First-principles data

According to r2SCAN+rVV10, Pm-3m NbRh3(100) on Pnma BaCu2S2(001) (remark: this method failed a lab check: work of separation) has a work of separation of 2.92 J/m².